{"formula": "NaPu3Br8", "sg": "R-3m", "xc": "r2SCAN+rVV10", "magnetisation μ0M [T]": 0.49, "spin polarization at the Fermi level [%]": 100}
{"formula": "LaRuPd2Ga4", "sg": "R-3m, No. 166", "xc": "r²SCAN", "electric field gradient Vzz at La [×10²¹ V/m²]": 7.54, "La quadrupolar asymmetry parameter ηQ": 0.00, "absolute value of the nuclear quadrupole coupling constant of lanthanum [MHz]": 37.6, "frequency of the uppermost La NQR line [MHz]": 8.05, "electric field gradient Vzz at Ru [×10²¹ V/m²]": -0.67, "Ru quadrupolar asymmetry parameter ηQ": 0.00}
{"formula": "Fe2AlSi", "sg": "P4/mmm, No. 123", "xc": "r²SCAN", "remark": "metallic, and in good metals electrons carry most of the heat", "bulk-to-shear modulus ratio": 1.67, "longitudinal sound velocity [km s⁻¹]": 8.07, "S-wave velocity VS [km s⁻¹]": 4.66, "mean acoustic wave velocity [km s⁻¹]": 5.17, "Debye temperature TD [K]": 697, "κph,min [W m⁻¹ K⁻¹]": 2.0}
{"formula": "PdPtAuSn", "sg": "I-4m2", "xc": "r²SCAN", "rigidity modulus [GPa]": 14.3, "Young's modulus [GPa]": 41.8, "transverse contraction ratio": 0.46, "D_calc [g/cc]": 15.2, "hydrostatic bulk modulus [GPa]": 166, "AU": 6.2}
{"formula": "MgHfNi2Bi2", "sg": "I-42d", "case": "at 600 K", "xc": "r²SCAN", "a-axis phonon thermal conductivity κph [W m⁻¹ K⁻¹]": 3.6, "lattice contribution to the b-axis thermal conductivity [W m⁻¹ K⁻¹]": 3.6, "c-axis lattice thermal conductivity [W m⁻¹ K⁻¹]": 3.2}
{"formula": "LaNb3O9", "sg": "P21/m", "case": "holes", "xc": "r2SCAN+SOC", "remark": "The holes are so heavy that they may hop rather than move in bands, which the calculation assumes", "S (900 K, doping 1e+18 cm⁻³) [μV K⁻¹]": 884, "S (900 K, doping 1e+19 cm⁻³) [μV K⁻¹]": 686, "S (900 K, doping 1e+20 cm⁻³) [μV K⁻¹]": 487, "S (900 K, doping 1e+21 cm⁻³) [μV K⁻¹]": 291}
{"formula": "RbRhS2", "sg": "R-3m, No. 166", "xc": "r2SCAN+rVV10", "ΔEf [eV atom⁻¹]": -0.93}
{"formula": "Ba6AsP2", "sg": "C2/m", "xc": "r2SCAN+rVV10", "stiffness matrix element C44 [GPa]": 7.5, "stiffness matrix element C55 [GPa]": 9.8, "stiffness matrix element C66 [GPa]": 8.4, "stiffness matrix element C15 [GPa]": 3.2, "stiffness matrix element C25 [GPa]": 3.5, "stiffness matrix element C35 [GPa]": 5.4}